Calculated properties

Q: What does DFT (r2SCAN) give for CaAu3Sn2 (C2/m)?
A: The single-crystal elastic constant C44 is 14.5 GPa, the single-crystal elastic constant C55 is 11.9 GPa, the single-crystal elastic constant C66 is 13.4 GPa, the single-crystal elastic constant C15 is 3.0 GPa, the single-crystal elastic constant C25 is -5.6 GPa and the single-crystal elastic constant C35 is 8.5 GPa.

Q: What does DFT (r2SCAN) give for Y3Cu4Ge2Si2 (Immm)?
A: The ε′(633 nm) is 6.5 and the imaginary part of the dielectric constant at a wavelength of 633 nm is 19.